{"compound": "Al3Rh2Ir", "space_group": "Cmmm, #65", "method": "vdW-DF3-opt2", "cell volume V (12 atoms) [Å³]": 160.8}
{"compound": "Zr2Ta2AgAu", "space_group": "P4mm", "method": "PET-OMAD-S (machine-learned potential)", "unit-cell volume (Z = 1) [Å³]": 111.8}
{"compound": "SnInRhRu", "space_group": "F-43m, #216", "method": "r2SCAN+rVV10", "unit cell volume (Z = 4) [Å³]": 262.6}
{"compound": "Be7Cd8SnGe16P32", "space_group": "I-4", "method": "HSEsol", "volume of the unit cell [Å³]": 2533, "number of formula units Z": 2}
{"compound": "MgTi4O8", "space_group": "F-43m", "method": "r2SCAN+U", "unit cell volume [Å³]": 610.0, "number of formula units Z": 4}
{"compound": "PdTe2", "space_group": "P-3m1", "method": "r²SCAN", "unit cell volume (3 atoms) [Å³]": 75.15}
{"compound": "ZnAgBe4", "space_group": "F-43m, #216", "method": "GGA-PBEsol", "unit cell volume [Å³]": 240.5, "number of formula units Z": 4}
{"compound": "vacancy-ordered double perovskite WRb2Cl6", "method": "LDA", "volume of the unit cell [Å³]": 862.8, "number of atoms in the cell": 36}
{"compound": "Co16Ru4ZrHf3", "space_group": "P-43m, #215", "method": "r²SCAN", "cell volume V [Å³]": 306.4, "number of formula units Z": 1}
{"compound": "BiSeI", "space_group": "P21/m", "method": "PET-MAD-S 1.6+D3(BJ) (machine-learned potential)", "unit-cell volume [Å³]": 211.9, "number of atoms in the cell": 6}
{"compound": "Li2BO2", "space_group": "C2/m, #12", "method": "HSE", "cell volume [Å³]": 199.4, "number of formula units Z": 4, "volume per atom [Å³]": 9.970}
{"compound": "BiInLa", "space_group": "I41md, #109", "method": "SevenNet-0 (machine-learned potential)", "remark": "doubtful: it relaxed to a cell whose proportions differ from the given one's by over 8%", "unit-cell volume [Å³]": 407.5, "number of formula units Z": 4}